HfSiO4 (space group I41/amd), N on O's site next to Si on Hf's site
functional: r²SCAN
lowest energy found relative to the nearest pair (charge -1, 4.04 Å apart): 0.76 eV
lowest energy found relative to the nearest pair (charge -1, 4.24 Å apart): 0.72 eV
lowest energy found relative to the nearest pair (charge -1, 4.35 Å apart): 0.80 eV
lowest energy found relative to the nearest pair (charge -1, 4.53 Å apart): 0.60 eV
lowest energy found relative to the nearest pair (charge -1, 4.89 Å apart): 0.74 eV